Calculated properties

With DFT-PBE, we obtain for monoclinic O<sub>6</sub>Si<sub>2</sub>Sn in C2 a unit cell volume (Z = 2) of 267.9 Å³. With r2SCANh, we obtain for triclinic La<sub>3</sub>O<sub>21</sub>Rb<sub>3</sub>ReTa<sub>5</sub> in P1 a conventional cell volume (66 atoms) of 1003 Å³. Calculations on alpha-quartz SiO2 in P3121 with SevenNet-l3i5 (machine-learned potential) yield a volume of the unit cell of 120.8 Å³, a number of formula units Z of 3 and a volume per atom of 13.42 Å³. Calculations on HfTeHI in R3m with rVV10 yield a volume of the unit cell (hexagonal axes, Z = 3) of 279.2 Å³.